We ran r²SCAN on orthorhombic Y2P4O13 in C2221, #20 and found that its K/G is 2.09, its longitudinal speed of sound is 6.21 km s⁻¹, its S-wave velocity V_S is 3.35 km s⁻¹, its average sound velocity is 3.74 km s⁻¹, its θ_D is 465 K and its κ_ph,min is 1.2 W m-1 K-1. When orthorhombic Ho2Te5 in Cmcm, #63 is calculated with r2SCAN+rVV10 (remark: metallic, and in good metals electrons carry most of the heat), the K/G is 1.95, the longitudinal speed of sound is 3.33 km s⁻¹, the S-wave velocity V_S is 1.84 km s⁻¹, the average sound velocity is 2.05 km s⁻¹, the θ_D is 198 K and the κ_ph,min is 0.41 W m-1 K-1.